DFT results

Task: estimate the DFT-r2SCAN result for Co65Ni20P15 amorphous alloy (remark: a learned potential made the glass; some cells are partly ordered).
Answer: material density 8.31 g/cm3

Task: estimate the DFT-r2SCAN result for HfPdAs (space group P-62m).
Answer: electron-phonon resistivity at 300 K 130.0 uOhm cm

Q: What does DFT-r2SCAN give for BaCu2SiS4 (space group I222)?
A: The electron effective mass along the c axis is 0.34 mₑ, the m_e* along a is 0.50 mₑ and the electron effective mass along [010] is 0.65 mₑ.

Task: estimate the DFT-r2SCAN result for LAO (LaAlO3) (space group Cmcm).
Answer: bulk-to-shear modulus ratio 2.03, speed of sound (longitudinal) 6.43 km s⁻¹, transverse sound velocity 3.51 km s⁻¹, average acoustic velocity 3.92 km s⁻¹, Debye temperature (Θ_D) 475 K and amorphous limit of the lattice thermal conductivity 1.2 W/(m K)

Q: What does DFT-r2SCAN give for Zr2Ir (space group Pnma)?
A: The wavelength of the reflectance dip is 420 nm and the dip reflectivity R_dip is 44 %.

Q: What does GLLB-SC give for BeZn3S4 (space group P-43m)?
A: The average electron effective mass is 0.25 mₑ.

Task: estimate the DFT-r2SCAN result for TaGe2 on 6H-SiC(0001).
Answer: γ_int 2.32 J/m^2

Q: What does DFT-r2SCAN give for Li3CuB3O7 (space group P-1)?
A: The DOS effective mass m_d* of the conduction band is 27 mₑ, the effective density of states for electrons at T = 300 K is 3.5e+21 per cm³, the separation between the lowest conduction band and the next one of the same spin is 0.00 eV, the hole effective mass m_p* is 31 mₑ, the effective hole mass for density of states calculations is 16 mₑ and the effective density of states for holes at T = 300 K is 1.5e+21 per cm³.

Task: estimate the r²SCAN+U+rVV10 result for CuOsBr6 (space group C2/m).
Answer: energy above the convex hull 19 meV per atom, D_calc 5.65 g/cm3 and formation enthalpy with spin-orbit coupling -0.291 eV/atom

Q: What does r²SCAN+U give for CrWO4 (space group I41md)?
A: The bulk modulus is 240 GPa.

Q: What does r²SCAN+U give for ZnNiO2 (space group R-3m)?
A: The bulk-to-shear modulus ratio is 2.37, the speed of sound (longitudinal) is 6.79 km s⁻¹, the transverse sound velocity is 3.53 km s⁻¹, the average acoustic velocity is 3.95 km s⁻¹, the Debye temperature (Θ_D) is 556 K and the amorphous limit of the lattice thermal conductivity is 1.7 W/(m K).

Q: What does DFT-r2SCAN give for the (110) surface of ReAl6 (space group Cmcm) (top layer Al, then 2 Al)?
A: The surface energy is 1.48 J/m^2.

Q: What does DFT-PBEsol give for Ga3BP4 (space group Amm2)?
A: The formation energy is -0.25 eV/atom.

Task: estimate the DFT-r2SCAN result for La2Au4Sn3Ge (space group P-4m2).
Answer: C_abs/V of a small sphere in water (400–700 nm) 15 μm²/μm³ and C_abs/V of a small sphere in water (700–1350 nm) 5.8 μm²/μm³

Q: What does r²SCAN+rVV10 give for C4H32N2O20P4Zn (space group P-1)?
A: The DOS effective mass m_d* of the conduction band is 0.74 mₑ, the effective density of states for electrons at T = 300 K is 1.6e+19 per cm³, the splitting between the lowest and second-lowest conduction bands is 0.92 eV, the hole effective mass m_p* is 22 mₑ, the effective hole mass for density of states calculations is 11 mₑ and the effective density of states for holes at T = 300 K is 9.1e+20 per cm³.

Task: estimate the r²SCAN+rVV10 result for HfTeS (space group C2/m).
Answer: Fermi-level DOS projected onto Hf 5d orbitals (per eV per Hf atom) 0.18, Fermi-level DOS projected onto Te 5s orbitals (per eV per Te atom) 0.004, Fermi-level DOS projected onto Te 5p orbitals (per eV per Te atom) 0.069 and Fermi-level DOS projected onto S 3p orbitals (per eV per S atom) 0.012

In experiments on Ca (α fcc, Fm-3m), the density is 1550 kg/m³ (298 K).
Q: What does DFT-r2SCAN give for calcium (Ca) (space group P6_3/mmc)?
A: The D_calc is 1.54 g/cm3.

Task: estimate the DFT-r2SCAN result for SrAg2In (space group P6_3/mmc).
Answer: bare conduction-electron plasma energy E_p 5.73 eV, minimum Drude plasma frequency over polarization directions 4.28 eV, energy of the lowest plasmon mode 8.66 eV, plasmonic quality factor −ε_1/ε_2 at 633 nm 0.73, solar absorptivity of the opaque material 32 % and visible light transmission (VLT) through a 10 nm film 47 %

Task: estimate the DFT-r2SCAN result for Ba2NiRhZn6 (space group R-3m).
Answer: CIELAB lightness L* 74, CIELAB a* (+ red, − green) 2, b* value 4 and C*_ab 4

Q: What does r²SCAN+rVV10 with HSE06 band edges give for tetragonal Hf3Te2(001) on an orthorhombic Sr3As4(110) substrate (remark: this method failed a lab check: a barrier's change between two metals on one substrate)?
A: The Schottky barrier Φ_n is 0.551 eV and the Schottky barrier Φ_p is 0.579 eV.

Task: estimate the DFT-r2SCAN result for Sr2LaIr9 (space group R-3m).
Answer: principal EFG component V_zz at the Sr site 0.38 ×10²¹ V/m², electric field gradient asymmetry η at the strontium nucleus 0.00, magnitude of the Sr quadrupole coupling constant 2.80 MHz, max. NQR freq. (Sr) 0.467 MHz, principal EFG component V_zz at the La site 13.1 ×10²¹ V/m² and electric field gradient asymmetry η at the lanthanum nucleus 0.00

Q: What does DFT-PBEsol give for Li2MnGeSe4 (space group I-42m) (remark: doubtful)?
A: The reciprocal of the direction-averaged inverse hole effective mass is 0.427 mₑ.

Task: estimate the r²SCAN with HSE06 band edges result for an antimony vacancy defect in MgTa2Ir3Sb3 (space group Cc) (4a position with (x, y, z) = (0.24, 0.08, 0.76)) (remark: further charges may be stable).
Answer: number of unpaired spins in charge state +1 0.00, number of unpaired spins in charge state 0 1, number of unpaired spins in charge state -1 0.00 and number of unpaired spins in charge state -2 1

Task: estimate the revPBE+D3 result for trippkeite (copper(II) metaarsenite).
Answer: C33 141 GPa, C44 2.9 GPa and C66 26.9 GPa